Calculated properties

crystal & symmetry & functional & average volume per atom [Å³/atom] \\
\hline
ordered Mg0.5Hg0.5Se & R3m, #160 & DFT (PBE) & 29 \\
ordered Cd0.5Zn0.5Se & P-4m2, #115 & DFT (LDA) & 25 \\
NaN3 & R-3m & SevenNet-l3i5+D3(BJ) (machine-learned potential) & 14 \\
AlB3N4 & Pm & rev-vdW-DF2 & 8 \\